Calculations on InIBr4 in C2/c with r2SCAN+rVV10 yield a single-layer ionisation potential of 6.82 eV, an electron affinity (EA) of a single layer of 4.50 eV, a monolayer thickness excluding van der Waals radii of 5.88 angstrom, a repeat distance per layer in the bulk of 8.84 angstrom and a minimum interatomic separation between neighbouring layers of 3.59 angstrom.